| Crystal | Symmetry | Theory | Calculated least direct gap [eV] | Calculated band gap with spin-orbit coupling [eV] | Calculated least direct gap with spin-orbit coupling [eV] |
|---|---|---|---|---|---|
| Br3 Cu1 | P-1, no. 2 | HSE06 | 0.32 | 0.09 | 0.31 |